{"formula": "HfRb2O3", "sg": "Cmcm, No. 63", "xc": "r²SCAN", "volume of the conventional unit cell [Å³]": 463.7, "number of formula units Z": 4}
{"formula": "Yb3KF10", "sg": "Fm-3m, No. 225", "xc": "r²SCAN", "volume of the conventional unit cell (112 atoms) [Å³]": 1476, "volume per atom [Å³]": 13.18}
{"formula": "TiSeTe", "sg": "P-3m1, No. 164", "xc": "BEEF-vdW", "volume of the conventional unit cell (Z = 2) [Å³]": 154.3, "volume per atom [Å³]": 25.71}
{"formula": "Ta2S", "sg": "P4/nmm", "xc": "r²SCAN+rVV10", "volume of the conventional unit cell (Z = 2) [Å³]": 101.4}